DFT results

According to r2SCAN shifted to the HSE06 gap with spin–orbit coupling, RbLuPo<sub>2</sub> in R-3m has a refractive index at long wavelengths of 2.82, an electronic permittivity of 7.95, a refractive index at 589 nm of 3.87, a birefringence at long wavelengths of 0.258, a birefringence at 589 nm of 0.953 and an onset of direct absorption at 1 per μm of 1.52 eV. According to DFT (r2SCAN), Ba<sub>2</sub>Pd<sub>4</sub>SbAs<sub>3</sub> in P-4m2 has a nearest neighbours (Pd–As) of 2.61 Å, a nearest neighbours (Pd–Sb) of 2.66 Å and a nearest neighbours (Ba–Pd) of 3.41 Å. At the DFT (r2SCAN) level, La<sub>3</sub>Mg<sub>7</sub>Al<sub>4</sub> in C2/m shows a states at the Fermi level of 0.37 per eV per atom. According to DFT (r2SCAN), monoclinic stannous fluoride has a calculated band gap of 3.4 eV. According to vdW-DF3-opt1, Pb3Te4 in R-3m (remark: doubtful: it includes the strain energy of another functional's geometry) has a formation energy of -0.2 eV per atom. At the WC level, Ba-site Lu in Ba<sub>2</sub>Nb<sub>5</sub>O<sub>9</sub> in P4/mmm (1/4 substitution) shows a density of states within about 0.4 eV of the Fermi level of 0.252 states/eV per atom. At the DFT (PBEsol) level, Rb3SbTe3 in R3m shows a lowest optical phonon at the zone centre (negative if imaginary) of 34.58 cm⁻¹. At the r2SCAN+U level, BaCrUO<sub>6</sub> in C2 shows an energy above hull of 113 meV/atom and a density of 6.05 g/cm³. According to DFT (r2SCAN), Nb4WMo3 in I4/mmm (I4/mmm order with 42% unlike pairs) has a formation energy of -0.1 eV per atom. According to DFT (r2SCAN), HfCo<sub>4</sub>Sn<sub>6</sub> in I-42m has a quadrupole coupling size (Co) of 22.2 MHz and a highest NQR line (Co) of 4.76 MHz. According to DFT (r2SCAN), V<sub>2</sub>Pd<sub>8</sub>Sb in C2/m has a sizes of spin moments (with spin-orbit coupling, V) of 1.72 μB. According to r2SCAN+rVV10, Na<sub>2</sub>Ag<sub>2</sub>PuTe<sub>4</sub> in C2/m has a band centre from the Fermi level (filled shells, Te 5s) of -10.74 eV, an electrons per atom (filled shells, Te 5p) of 4.6 and a band centre from the Fermi level (filled shells, Te 5p) of -2.15 eV.